Ta3WMo2 in Cmmm was studied in PBEsol, where its unit cell volume equals 196.7 Å³ and its number of formula units Z equals 2.
LuBi2O4Cl in P4/mmm was studied in r²SCAN+U, where its unit cell volume equals 131.3 Å³, its number of atoms in the cell equals 8 and its volume per atom equals 16.41 Å³.
Within r²SCAN, Mg6SeS2Te3 in P31m is found to have a unit cell volume of 340.8 Å³ and a number of formula units Z of 1.
AgSn2BrCl4 in C2/m was studied in r²SCAN+rVV10, where its unit cell volume equals 396.5 Å³ and its number of atoms in the cell equals 16.
Gd2CF2 in P-3m1 was studied in r²SCAN, where its unit cell volume equals 77.25 Å³ and its number of formula units Z equals 1.
Within r²SCAN, FeB-type HfSi in Pnma is found to have a unit cell volume (Z = 4) of 135.4 Å³ and a volume per atom of 16.92 Å³.
monoclinic ferric niobate in P2/c was studied in r²SCAN+rVV10, where its unit cell volume (12 atoms) equals 129.5 Å³.
ZrSn7O16 in P1 was studied in MACE-MPA-0 (machine-learned potential), where its unit cell volume (24 atoms) equals 273.5 Å³.